{"formula": "YRu2RhB2", "sg": "Cmmm, no. 65", "xc": "r2SCAN", "colour CIELAB (L*)": 72, "colour CIELAB (a*)": 3, "colour CIELAB (b*)": -5, "colour CIELAB (C*)": 6}
{"formula": "Zr6CI12", "sg": "R-3, no. 148", "xc": "r2SCAN+rVV10", "distance to the next valence band [eV]": 1.29}